Simulation summary

crystal	symmetry	method	energy above hull (E$_{hull}$) [meV/atom]	cohesive energy per atom [eV atom⁻¹]	DOS(E$_F$) [per eV per atom]	unrenormalised electronic heat capacity coefficient [mJ/(mol K²)]	crystal density [g/cm^3]	energy of formation including the spin-orbit interaction [eV atom⁻¹]
Sr$_2$IrZn$_2$	C2/m	r²SCAN	6	3.06	0.44	5.15	6.49	-0.317